Simulation summary

DFT (r2SCAN) gives Rb2MoO2F4 [Ama2] an average QTAIM charge of Rb of 0.92 e, an average QTAIM charge of Mo of 2.95 e, an average QTAIM charge of O of -0.92 e and an average QTAIM charge of F of -0.74 e. DFT (r2SCAN) gives Eu2Si2O7 [Pnma] an average QTAIM charge of Eu of 2.20 e, an average QTAIM charge of Si of 3.31 e and an average QTAIM charge of O of -1.57 e. r2SCAN+rVV10 predicts that NbTe3 [P21/m] has an average QTAIM charge of Nb of 1.29 e and an average QTAIM charge of Te of -0.43 e. DFT (r2SCAN) gives La2CuAs3O [Pnma] an average QTAIM charge of La of 1.80 e, an average QTAIM charge of Cu of 0.11 e, an average QTAIM charge of As of -0.78 e and an average QTAIM charge of O of -1.36 e. r2SCAN+rVV10 predicts that Nb2PdSe6 [C2/m] has an average QTAIM charge of Pd of 0.11 e, an average QTAIM charge of Nb of 1.67 e and an average QTAIM charge of Se of -0.58 e. DFT (r2SCAN) predicts that Cs2Sn2Ge2O7 [P-3m1] has an average QTAIM charge of Cs of 0.87 e, an average QTAIM charge of Sn of 1.34 e, an average QTAIM charge of Ge of 2.48 e and an average QTAIM charge of O of -1.34 e. DFT (r2SCAN) predicts that GaCr3Se5 [C2/m] has an average QTAIM charge of Ga of 0.62 e, an average QTAIM charge of Cr of 1.25 e and an average QTAIM charge of Se of -0.87 e. DFT (r2SCAN) gives Rb5SbO5 [C2/c] an average QTAIM charge of Rb of 0.82 e, an average QTAIM charge of Sb of 2.80 e and an average QTAIM charge of O of -1.38 e. r2SCAN+rVV10 gives Sb(HF2)F4 [C2/m] an average QTAIM charge of Sb of 3.39 e, an average QTAIM charge of H of 0.76 e and an average QTAIM charge of F of -0.69 e. DFT (r2SCAN) gives MoAlSb [I4mm] an average QTAIM charge of Mo of -0.50 e, an average QTAIM charge of Al of 1.18 e and an average QTAIM charge of Sb of -0.68 e. r2SCAN+rVV10 predicts that Sr5Ga2Bi6 [Pbam] has an average QTAIM charge of Sr of 1.38 e, an average QTAIM charge of Ga of 0.08 e and an average QTAIM charge of Bi of -1.18 e. DFT (r2SCAN) gives Y3In2Al2 [C2/m] an average QTAIM charge of Y of 1.46 e, an average QTAIM charge of In of -1.57 e and an average QTAIM charge of Al of -0.63 e. r2SCAN+rVV10 predicts that LaAgBr4 [C2/m] has an average QTAIM charge of Ag of 0.51 e, an average QTAIM charge of La of 2.00 e and an average QTAIM charge of Br of -0.63 e. r2SCAN+rVV10 gives C15H14F3N3O3 [P-1] an average QTAIM charge of C of 0.58 e, an average QTAIM charge of O of -1.18 e, an average QTAIM charge of N of -1.30 e and an average QTAIM charge of F of -0.68 e. DFT (r2SCAN) predicts that YTaON2 [Pnma] has an average QTAIM charge of Y of 2.12 e, an average QTAIM charge of Ta of 2.73 e, an average QTAIM charge of O of -1.39 e and an average QTAIM charge of N of -1.73 e. DFT (r2SCAN) gives CrPdP [P-62m] an average QTAIM charge of Cr of 1.05 e, an average QTAIM charge of Pd of -0.33 e and an average QTAIM charge of P of -0.72 e. DFT (r2SCAN) gives Sc2TaFe [P4mm] an average QTAIM charge of Sc of 1.05 e, an average QTAIM charge of Ta of -0.57 e and an average QTAIM charge of Fe of -1.52 e. r2SCAN+rVV10 gives Ba2AgP [R-3m] an average QTAIM charge of Ba of 1.31 e, an average QTAIM charge of Ag of -0.78 e and an average QTAIM charge of P of -1.83 e. DFT (r2SCAN) gives Ti8Co2PdSb4 [I-42m] an average QTAIM charge of Ti of 1.14 e, an average QTAIM charge of Co of -1.79 e, an average QTAIM charge of Pd of -0.61 e and an average QTAIM charge of Sb of -1.24 e. DFT (r2SCAN) gives YTiIr [P4/nmm] an average QTAIM charge of Y of 1.58 e, an average QTAIM charge of Ti of 1.30 e and an average QTAIM charge of Ir of -2.88 e. r2SCAN+rVV10 predicts that In2GaAlS4 [I-4] has an average QTAIM charge of In of 0.70 e, an average QTAIM charge of Ga of 1.31 e, an average QTAIM charge of Al of 2.33 e and an average QTAIM charge of S of -1.26 e. DFT (r2SCAN) predicts that CaFe2AsN [Cmcm] has an average QTAIM charge of Ca of 1.45 e, an average QTAIM charge of Fe of 0.61 e, an average QTAIM charge of As of -1.11 e and an average QTAIM charge of N of -1.56 e. DFT (r2SCAN) predicts that Sc3B4 [Immm] has an average QTAIM charge of Sc of 1.49 e and an average QTAIM charge of B of -1.12 e. DFT (r2SCAN) predicts that Ta4Fe4Si7 [I4/mmm] has an average QTAIM charge of Ta of 1.05 e, an average QTAIM charge of Fe of -0.35 e and an average QTAIM charge of Si of -0.40 e.